DFT results

Compound; Space group; System; Method; Remark; Result
In3AlSb4; P-43m; Sn on In's site, in the growth that favours it most; r²SCAN+rVV10 with HSE06 band edges; -; "formation energy E_f of the defect with charge +1 for a Fermi level at the top of the valence band -0.22 eV; formation energy E_f of the defect with charge 0 for a Fermi level at the top of the valence band 0.62 eV; formation energy E_f of the defect with charge -1 for a Fermi level at the top of the valence band 2.21 eV"
a-Si₀.₅₅H₀.₄₅ (ρ = 2.042 g/cm³); -; -; r²SCAN+rVV10; a learned potential made the glass; "glass-limit thermal conductivity at 300 K from Cahill's formula 1.2 W m-1 K-1; high-temperature amorphous limit of thermal conductivity (Cahill–Pohl) 1.4 W m-1 K-1; longitudinal sound speed c_L 6.77 km/s; transverse sound velocity 3.70 km/s"